Calculated properties

Ca3HfO5 (space group P21/c)
functional: r²SCAN
volume of the unit cell: 484.6 Å³
number of formula units Z: 4

Zr3N2S (space group P63/mmc)
functional: r²SCAN
volume of the conventional unit cell (Z = 2): 166.0 Å³

InAl2N3 (space group Cmc21)
functional: PET-OMat-S (machine-learned potential)
cell volume V: 291.6 Å³
number of formula units Z: 4

CsKLi2Se2 (space group P4mm)
functional: mBEEF
volume of the conventional unit cell: 165.8 Å³
number of formula units Z: 1

CaIn8 (space group I4/mmm)
functional: r²SCAN
conventional cell volume (Z = 2): 474.5 Å³

NaBi2IrO6 (space group P21/c)
functional: r²SCAN
volume of the conventional unit cell (Z = 2): 272.8 Å³

La7Ir2Te2 (space group Imm2)
functional: r²SCAN
unit cell volume (22 atoms): 696.1 Å³

Sc8As2SeS5 (space group Immm)
functional: PET-OMAD-S (machine-learned potential)
volume of the unit cell: 578.8 Å³
number of atoms in the cell: 32
volume per atom: 18.09 Å³

Cs2Ba3(P2O7)2 (space group P212121)
functional: HSEsol
volume of the unit cell (92 atoms): 1593 Å³
volume per atom: 17.31 Å³

BaCu3O4 (space group Cmmm)
functional: PBEsol
unit-cell volume: 235.4 Å³
number of formula units Z: 2
volume per atom: 14.72 Å³

K2Te (space group Pnma)
functional: PBEsol
unit-cell volume (12 atoms): 476.8 Å³

Li3TlCl2 (space group P-3m1)
functional: r²SCAN+rVV10
unit-cell volume: 113.0 Å³
number of atoms in the cell: 6
volume per atom: 18.83 Å³

ordered ZnSe0.5Te0.5 (space group R3m)
functional: Stillinger-Weber (force field)
cell volume (hexagonal axes, 12 atoms): 307.7 Å³

Cd4SnS5 (space group I4/mmm)
functional: r²SCAN+SOC
unit cell volume (20 atoms): 421.3 Å³

MgNb2O5 (space group Cmcm)
functional: PBEsol
cell volume V (Z = 4): 393.3 Å³
volume per atom: 12.29 Å³

CoNi5O8 (space group F-43m)
functional: r²SCAN
volume of the conventional unit cell: 541.8 Å³
number of atoms in the cell: 56

AsPSe3 (space group P21/c)
functional: r²SCAN+rVV10
unit-cell volume: 516.2 Å³
number of formula units Z: 4

ZrBr4 (space group P2/c)
functional: r²SCAN+D3(BJ)
volume of the unit cell (10 atoms): 325.7 Å³
volume per atom: 32.57 Å³

K2InGaH4 (space group Amm2)
functional: HSE06
remark: doubtful: two programs disagree under PBEsol
conventional cell volume: 325.7 Å³
number of formula units Z: 2
volume per atom: 20.35 Å³

Al6MoO12 (space group R-3)
functional: HSE06
unit cell volume (hexagonal axes): 511.3 Å³
number of formula units Z: 3

Ca2BiI (space group P3m1)
functional: LDA
cell volume V (4 atoms): 149.4 Å³

InGaZnO4 (space group R3m)
functional: PBE
volume of the unit cell (hexagonal axes, Z = 3): 254.7 Å³

TiNb3Ru4 (space group Cmmm)
functional: LDA
volume of the unit cell: 238.0 Å³
number of formula units Z: 2
volume per atom: 14.87 Å³

YTi2Rh3 (space group P4/mmm)
functional: LDA
conventional cell volume: 94.16 Å³
number of atoms in the cell: 6
volume per atom: 15.69 Å³